Rb4HCl3 (Pm-3m, No. 221) by PET-OMAD-S (machine-learned potential) → shear modulus (Hill average) 8.74 GPa, Young's modulus (Hill average) 22.09 GPa, highest zone-centre vibration of the computed cell 345.1 cm⁻¹, energy of mixing from RbCl and RbH in the Fm-3m structure 10.83 meV/atom, Poisson's ratio (Hill average) 0.263, longitudinal speed of sound in a polycrystal 3.139 km/s
Ba2GeO4 (P21/m) by r2SCAN → elastic constant (C11) 83.2 GPa, elastic constant (C12) 32.4 GPa, elastic constant (C13) 49.3 GPa, elastic constant (C22) 69.8 GPa, elastic constant (C23) 42.1 GPa, elastic constant (C33) 87.7 GPa
Ca6S5 (C2/m, No. 12) by r2SCAN+rVV10 → electron density of states mass 1.4 m_e, effective density of conduction states at 300 K 4e+19 per cm³, distance to the next conduction band 0.49 eV, hole mass 4.0 m_e, hole density of states mass 9.0 m_e, effective density of valence states at 300 K 6.7e+20 per cm³
LaPdAl11 (P-1), neutral O interstitial, 26-atom cell by r2SCAN+rVV10 → density of states within about 0.4 eV of the Fermi level 0.359 states/eV per atom
Ta3Rh5 (Cmmm, No. 65) by r2SCAN → elastic constant (C11) 387 GPa, elastic constant (C12) 200 GPa, elastic constant (C13) 244 GPa, elastic constant (C22) 351 GPa, elastic constant (C23) 197 GPa, elastic constant (C33) 336 GPa
BaCaMg2Pd (P4/mmm, No. 123) by r2SCAN → net magnetic moment 0.16 μB per atom
BaSr3Bi2O (I4mm, No. 107) by r2SCAN+SOC (remark: The undoped crystal's own electrons and holes change the coefficient by 10 μV/K or more up to 10¹⁹ per cm³ at 900 K, and the second set's often at heavier doping and lower temperature too. Those values hang on the gap, and on giving electrons and holes the same relaxation time. r2SCAN usually makes a gap too narrow. HSE06 gives these bands a gap of 0.68 eV) → undoped Seebeck coefficient (a, 300 K) 85 μV/K, undoped Seebeck coefficient (a, 600 K) 40 μV/K, undoped Seebeck coefficient (a, 900 K) 14 μV/K, undoped Seebeck coefficient (c, 300 K) -782 μV/K, undoped Seebeck coefficient (c, 600 K) -494 μV/K, undoped Seebeck coefficient (c, 900 K) -302 μV/K
hexagonal GaN(11-20)/cubic CaO(100) by r2SCAN+rVV10 with HSE06 band edges → valence offset (film less substrate) 0.667 eV, conduction offset (film less substrate) -1.44 eV [experimental value: the interface of GaN with CaO: valence band offset 1 eV (GaN's edge is the higher, film, XPS), conduction band offset 2.5 eV (CaO's edge is the higher, film, XPS)]
Hf3ZrNi2 (Fmm2) by r2SCAN → electrons per atom (filled shells, Hf 5d) 3.1, band centre from the Fermi level (filled shells, Hf 5d) -1.73 eV, electrons per atom (filled shells, Zr 4d) 3.2, band centre from the Fermi level (filled shells, Zr 4d) -1.64 eV, electrons per atom (filled shells, Ni 3d) 8.8, band centre from the Fermi level (filled shells, Ni 3d) -2.42 eV
FrNiCoF6 (Imma, No. 74), temp. 300 K by r2SCAN+U → median free path (heat carriers) 2.5 nm, median speed (heat carriers) 1.7 km/s, median lifetime (heat carriers) 1.3 ps
YAgSn2S4 (P2/m, No. 10), (100) surface plane, terminated by half a layer of YSn over 2 S by r2SCAN → tensile surface stress averaged over directions -0.6 N/m
RbNiAsCl6 (P312, No. 149) by r2SCAN+U+rVV10 → electron density of states mass 15 m_e, effective density of conduction states at 300 K 1.4e+21 per cm³, distance to the next conduction band of its spin 0.02 eV, distance to the conduction bottom of the other spin 0.84 eV, hole mass 13 m_e, hole density of states mass 11 m_e
RbSrVSe4 (P21/m) by r2SCAN+rVV10 shifted to the HSE06 gap → refractive index at long wavelengths 2.48, electronic permittivity 6.13, refractive index at 589 nm 3.09, birefringence at long wavelengths 0.136, birefringence at 589 nm 0.577, onset of direct absorption at 1 per μm 2.14 eV
MgRh (C2/m, No. 12) by r2SCAN → resistivity times mean free path along worst axis 24.7 ×10⁻¹⁶ Ω m²
BaSr2SiO5 (I4/mcm) by r2SCAN+U ΔSCF, scaled to measurement → estimated energy of Ce³⁺'s lowest 4f-5d absorption 2.86 eV
rhodium(III) iodide (R-3, No. 148) by r2SCAN+rVV10 → electron mass (in the ab plane) 2.8 m_e, electron mass (along c) 1.4 m_e